Calculated properties

Formula	Space group	Method	Result
Ba2HfZrN4	P4mm	r²SCAN	vib. entropy (50 K) 24.0 J/(mol K); vib. entropy (100 K) 71.2 J/(mol K); vib. entropy (200 K) 151.2 J/(mol K); vib. entropy (298 K) 212.0 J/(mol K); vib. entropy (600 K) 336.8 J/(mol K); vib. entropy (1000 K) 434.4 J/(mol K)
Sr₂Ag₅Zn₁₂	R3̄m, No. 166	r²SCAN	energy above the ground-state hull 55 meV per atom; atomization energy per atom 2.03 eV per atom; density of states at the Fermi level 0.38 per eV per atom; band value of the electronic specific heat coefficient 16.9 mJ/(mol K²); theoretical density 7.42 g/cm³
Y₂RhPt₉	P4/mmm, No. 123	r²SCAN	energy above the ground-state hull 61 meV per atom; atomization energy per atom 6.07 eV per atom; density of states at the Fermi level 0.84 per eV per atom; band value of the electronic specific heat coefficient 23.8 mJ/(mol K²); theoretical density 17.06 g/cm³; DFT+SOC formation energy -0.639 eV per atom
CuGaAl₄	I4₁/amd, No. 141	r²SCAN	energy above the ground-state hull 19 meV per atom; atomization energy per atom 3.60 eV per atom; density of states at the Fermi level 0.26 per eV per atom; band value of the electronic specific heat coefficient 3.66 mJ/(mol K²); theoretical density 3.92 g/cm³